Computed values

Q: What does DFT (r2SCAN) give for ZrRhZnAl (F-43m)?
A: The permittivity at 633 nm (ε1) is 2.6 and the permittivity at 633 nm (ε2) is 17.

Task: estimate the BEEF-vdW result for monoclinic NiCoRu6Mo4 (Cm, #8) (uniaxially strained by +1.5% along [001]).
Answer: density of states within about 0.4 eV of the Fermi level 1.076 states/eV per atom

Q: What does r2SCAN+rVV10 give for monoclinic Ba3AsOCl (P2_1/m, #11)?
A: The field gradient Vzz (As) is 3.43 ×10²¹ V/m², the field gradient's asymmetry (As) is 0.11, the quadrupole coupling size (As) is 25.8 MHz, the highest NQR line (As) is 12.9 MHz, the field gradient Vzz (O) is 1.72 ×10²¹ V/m² and the field gradient's asymmetry (O) is 0.88.

Task: estimate the PET-OMat-S (machine-learned potential) result for tetragonal AlGa2In3Sb6 (P-4m2, #115).
Answer: lowest optical phonon at the zone centre (negative if imaginary) 32.68 cm⁻¹, mean lattice thermal conductivity at 300 K 8.855 W/(m K), lattice thermal conductivity across the c axis at 300 K 9.571 W/(m K), lattice thermal conductivity along the c axis at 300 K 7.422 W/(m K) and mean lattice thermal conductivity at 300 K with a single isotope of each element 8.916 W/(m K)

Task: estimate the r2SCAN+rVV10 and r2SCAN result for β-silver mercuric iodide (remark: signs depend on the cell's orientation).
Answer: piezoelectric stress coefficient (e14) 0.33 C/m², piezoelectric stress coefficient (e15) 0.04 C/m², piezoelectric stress coefficient (e31) 0.01 C/m² and piezoelectric stress coefficient (e36) 0.31 C/m²

Q: What does DFT (r2SCAN) give for orthorhombic CuPtCa (Imma, #74)?
A: The states at Fermi level with spin-orbit coupling is 0.26 per eV per atom and the cohesive energy with spin-orbit coupling is 4.39 eV/atom.

Task: estimate the r2SCAN+U result for trigonal VMnLiF6 (P321, #150).
Answer: bulk over shear modulus 2.32, longitudinal sound speed 5.98 km/s, transverse sound speed 3.13 km/s, mean sound speed 3.50 km/s, Debye temperature 465 K and minimum lattice thermal conductivity 1.4 W/(m K)

Q: What does r2SCAN with HSE06 band edges give for Sr vacancy in Sr4Hf3SnO12 (P-1) (site 2i at 0.5 0.03 0.25) (remark: further charges may be stable)?
A: The emission width at 300 K (electron capture at charge -1) is 0.66 eV.

Task: estimate the DFT (r2SCAN) result for NdMg2Cu9 (P63/mmc).
Answer: states at the Fermi level 0.37 per eV per atom

Q: What does DFT (r2SCAN) give for non-crystalline germanium-arsenic-selenium (32 at.% Ge, 33 at.% As and 35 at.% Se) (remark: a learned potential made the glass)?
A: The static dielectric constant is 15.943.

Q: What does r2SCAN+U+rVV10 give for monoclinic WRbOBr4 (C2/m, #12)?
A: The electrons per atom (filled shells, Br 4p) is 5.4 and the band centre from the valence band top (filled shells, Br 4p) is -1.81 eV.

Q: What does DFT (r2SCAN) give for monoclinic ordered Mg0.6Zn0.4O (C2/m, #12)?
A: The net moment is 0.00 μB/atom.

Q: What does r2SCAN with HSE06 band edges give for Ca5Ag3/Si(111) (remark: this method failed its lab check)?
A: The electron barrier is 0.44 eV and the hole barrier is 0.68 eV.

Q: What does DFT (r2SCAN) give for HfZrZn2 (P4/mmm)?
A: The nearest neighbours (Hf–Zn) is 2.86 Å and the nearest neighbours (Zr–Zn) is 2.86 Å.

Task: estimate the DFT (r2SCAN) result for monoclinic indium orthoniobate (InNbO4) (P2/c, #13) (uniaxial [100] strain of +1.6%, laterally clamped).
Answer: mean distance to the nearest neighbour 1.962 Å, shortest distance from In to its first shell of neighbours 2.134 Å and longest distance from In to its first shell of neighbours 2.266 Å

Task: estimate the SevenNet-0 (machine-learned potential) result for tetragonal sodium hexafluorotantalate (NaTaF6) (P4_2/mcm, #132).
Answer: lowest optical phonon at the zone centre (negative if imaginary) 33.45 cm⁻¹

Task: estimate the HSE06 with spin–orbit coupling result for holes in Ca2PdF6 (Cmce) (remark: The holes are so heavy that they may hop rather than move in bands, which the calculation assumes).
Answer: Seebeck coefficient at 900 K (doping 1e+18 per cm³) 828 μV/K, Seebeck coefficient at 900 K (doping 1e+19 per cm³) 629 μV/K, Seebeck coefficient at 900 K (doping 1e+20 per cm³) 430 μV/K and Seebeck coefficient at 900 K (doping 1e+21 per cm³) 227 μV/K

Task: estimate the r2SCAN with spin–orbit coupling result for orthorhombic MnCa2As2 (Ibam, #72).
Answer: magnetic anisotropy constant 0.044 MJ/m³ and magnetic anisotropy energy 0.033 meV per magnetic atom

Task: estimate the r2SCAN+rVV10 with HSE06 band edges result for the cubic LaTe(100)/orthorhombic SrCO3(101) interface (remark: this method failed a lab check: a barrier's change between two metals on one substrate).
Answer: electron barrier 1.06 eV and hole barrier 5.35 eV

Task: estimate the r2SCAN+rVV10 result for trigonal AlCdNaCl6 (P312, #149).
Answer: nearest neighbours (Al–Cl) 2.34 Å, nearest neighbours (Cd–Cl) 2.61 Å and nearest neighbours (Na–Cl) 2.80 Å

Q: What does hybrid DFT (HSE06) give for triclinic Tc2BiLaO10 (P1, #1)?
A: The calculated least direct gap is 3.22 eV and the calculated band gap with spin-orbit coupling is 3.23 eV.

Task: estimate the DFT (r2SCAN) result for rhombohedral AuPt2PdMg4 (R-3m, #166).
Answer: permittivity at 633 nm (ε1) -11 and permittivity at 633 nm (ε2) 11

Q: What does r2SCAN+rVV10 give for non-crystalline Ge-Ta-O (cation ratio Ge:Ta = 50:50) (remark: a learned potential made the glass)?
A: The Cahill-Pohl minimum thermal conductivity at 300 K is 0.75 W/(m K), the Cahill-Pohl minimum thermal conductivity at high temperature is 0.80 W/(m K), the longitudinal speed of sound is 3.93 km/s and the transverse speed of sound is 2.28 km/s.

Q: What does DFT (PBEsol) give for trigonal SnPbMgSe3 (P3m1, #156) (remark: doubtful: the gap is so narrow that the bands may be crossed or inverted)?
A: The calculated band gap is 0.05 eV.

Q: What does r2SCAN+rVV10 give for trigonal SrTlNaCl6 (P-31c, #163)?
A: The field gradient Vzz (Sr) is 2.79 ×10²¹ V/m², the field gradient's asymmetry (Sr) is 0.00, the quadrupole coupling size (Sr) is 20.6 MHz, the highest NQR line (Sr) is 3.43 MHz, the field gradient Vzz (Cl) is 13.0 ×10²¹ V/m² and the field gradient's asymmetry (Cl) is 0.43.

Q: What does r2SCAN with spin–orbit coupling give for monoclinic InBiTe3 (P2_1/m, #11)?
A: The valence spin splitting is 0.00 meV, the valence spin splitting coefficient α is 0.00 eV Å, the conduction spin splitting is 0.00 meV and the conduction spin splitting coefficient α is 0.00 eV Å.

Q: What does r2SCAN+rVV10 give for orthorhombic YF3(010) deposited on cubic ZnS(110)?
A: The work of separation is 0.25 J/m², the shortest distance across is 2.12 Å and the interface dipole is -0.15 eV.

Q: What does DFT (r2SCAN) give for L10 PtCr (P4/mmm, #123)?
A: The unscreened plasma energy of free electrons is 4.87 eV, the least unscreened plasma energy over polarisations is 4.80 eV, the lowest plasmon is 11.41 eV, the sunlight absorbed by an opaque piece is 40 %, the daylight through a 10 nm film is 13 % and the width of hyperbolic range is 0.00 eV.

Task: estimate the HSE06+BSE result for monoclinic LiH3NBr (P2_1, #4) (lattice fixed to that of LiH3NI).
Answer: binding energy of the lowest direct exciton 1.086 eV, energy of the lowest bright exciton 4.276 eV and refractive index at 589 nm with excitons 1.740

Task: estimate the DFT (r2SCAN) result for cubic MoLiCs2F6 (Fm-3m, #225).
Answer: volume 16.1 Å³/atom

Task: estimate the DFT (r2SCAN) result for rhombohedral RhGaO3 (R-3, #148).
Answer: rms displacement along one axis at 0 K (Ga) 0.036 Å, rms displacement along one axis at 0 K (Rh) 0.028 Å and rms displacement along one axis at 0 K (O) 0.050 Å

Task: estimate the r2SCAN+rVV10 with HSE06 band edges result for Si on Se's site in SiSe2 (P21/c) (site 4e at 0.16 0.03 0.2, in the growth that favours it most).
Answer: formation energy with Fermi level at valence band top (charge +2) 1.60 eV, formation energy with Fermi level at valence band top (charge +1) 1.56 eV, formation energy with Fermi level at valence band top (charge 0) 2.08 eV, formation energy with Fermi level at valence band top (charge -1) 4.14 eV and formation energy with Fermi level at valence band top (charge -2) 6.78 eV